{"formula": "pilsenite (Bi4Te3)", "sg": "R-3m, no. 166", "xc": "GFN1-xTB (tight binding)", "unit-cell volume (hexagonal axes, 21 atoms) [Å³]": 659.9, "volume per atom [Å³]": 31.42}
{"formula": "Fe2Rh5Cu", "sg": "I4/mmm", "xc": "GGA-PBEsol", "cell volume (Z = 2) [Å³]": 206.2}
{"formula": "InBN2", "sg": "P-6m2, no. 187", "xc": "rev-vdW-DF2", "unit cell volume [Å³]": 60.94, "number of atoms in the cell": 4}
{"formula": "BaInBO3F2", "sg": "P-62c, no. 190", "xc": "r²SCAN", "cell volume [Å³]": 213.2, "number of atoms in the cell": 16, "volume per atom [Å³]": 13.32}
{"formula": "ordered Cd0.5Zn0.5Se", "sg": "R3m, no. 160", "xc": "DFT-LDA", "cell volume V (hexagonal axes, 24 atoms) [Å³]": 589.8, "volume per atom [Å³]": 24.58}
{"formula": "CrCu5", "sg": "Cmmm, no. 65", "xc": "r²SCAN", "remark": "not the ground state", "volume of the unit cell [Å³]": 145.4, "number of atoms in the cell": 12}
{"formula": "Cu3Ti", "sg": "Fm-3m, no. 225", "xc": "DFT-LDA", "unit cell volume (16 atoms) [Å³]": 191.9}
{"formula": "TiMo2CN2", "sg": "P-6m2", "xc": "r²SCAN", "cell volume [Å³]": 59.94, "number of formula units Z": 1}
{"formula": "CdI2-type VI2", "xc": "r2SCAN+D3(BJ)", "unit cell volume [Å³]": 96.89, "number of atoms in the cell": 3}
{"formula": "Pb2CN2Cl2", "sg": "C2/m, no. 12", "xc": "r²SCAN", "unit cell volume [Å³]": 300.7, "number of formula units Z": 2, "volume per atom [Å³]": 21.48}
{"formula": "Co7Ir", "sg": "Fm-3m, no. 225", "xc": "r²SCAN", "conventional cell volume (32 atoms) [Å³]": 368.3}
{"formula": "AlPd3", "sg": "Pm-3m, no. 221", "xc": "r²SCAN", "cell volume (4 atoms) [Å³]": 58.05}
{"formula": "Ag3Bi2PS6", "sg": "P-3m1, no. 164", "xc": "GGA-PBEsol", "unit cell volume (12 atoms) [Å³]": 240.3, "volume per atom [Å³]": 20.03}
{"formula": "Ag2Al", "sg": "Fm-3m", "xc": "GGA-PBEsol", "volume of the conventional unit cell (12 atoms) [Å³]": 221.8, "volume per atom [Å³]": 18.48}
{"formula": "CuZnO2", "sg": "C2/m, no. 12", "xc": "r²SCAN", "unit cell volume (Z = 2) [Å³]": 80.08, "volume per atom [Å³]": 10.01}
{"formula": "Zn7Fe22O40", "sg": "P1, no. 1", "xc": "r2SCAN+U", "volume of the conventional unit cell (Z = 1) [Å³]": 749.3, "volume per atom [Å³]": 10.86}
{"formula": "BeSnGe2As4", "sg": "I-42m, no. 121", "xc": "r²SCAN", "cell volume V [Å³]": 373.1, "number of formula units Z": 2, "volume per atom [Å³]": 23.32}
{"formula": "Mg2HfGeO6", "sg": "R3, no. 146", "xc": "GGA-PBE", "unit cell volume (hexagonal axes) [Å³]": 327.4, "number of formula units Z": 3, "volume per atom [Å³]": 10.91}
{"formula": "GaAl3N3As", "sg": "Pm, no. 6", "xc": "r²SCAN", "volume of the conventional unit cell [Å³]": 105.1, "number of atoms in the cell": 8}
{"formula": "EuCO2Cl", "sg": "C2/m, no. 12", "xc": "r²SCAN", "unit-cell volume [Å³]": 310.8, "number of formula units Z": 4}
{"formula": "Cu9Ag", "sg": "Pmmm, no. 47", "xc": "r²SCAN", "unit cell volume (10 atoms) [Å³]": 120.7}
{"formula": "TiTaMoAl", "sg": "F-43m, no. 216", "xc": "DFT-LDA", "unit cell volume (16 atoms) [Å³]": 249.5, "volume per atom [Å³]": 15.59}
{"formula": "Mo2Co", "sg": "I4/mcm, no. 140", "xc": "r²SCAN", "volume of the unit cell (Z = 4) [Å³]": 166.3, "volume per atom [Å³]": 13.86}
{"formula": "Heusler TiPd2Sn", "sg": "Fm-3m", "xc": "TPSS", "volume of the unit cell (16 atoms) [Å³]": 264.6}